ordered Si<sub>0.5</sub>Ge<sub>0.5</sub>O<sub>2</sub> (space group #4) by MACE-MPA-0 (machine-learned potential) → volume of the conventional unit cell 197.9 Å³, number of atoms in the cell 12
Co<sub>3</sub>ThB (space group #166) by r2SCAN meta-GGA → volume of the conventional unit cell (hexagonal axes, 15 atoms) 196.5 Å³
AuAgTi<sub>6</sub> (space group #200) by EAM (force field) → volume of the conventional unit cell (8 atoms) 147.0 Å³
CuNaSe (space group #129) by GGA-PBEsol → volume of the conventional unit cell 110.1 Å³, number of atoms in the cell 6, volume per atom 18.36 Å³